Calculated properties

ordered Cs0.6Na0.4Cl0.6I0.2Br0.2 (I-4m2, no. 119), at the lattice parameters of Cs3Ag2Cl3IBr / hybrid DFT (HSE06) / mean nearest-neighbor separation 2.992 Å / Na-site bond distance averaged over the first neighbor shell 2.577 Å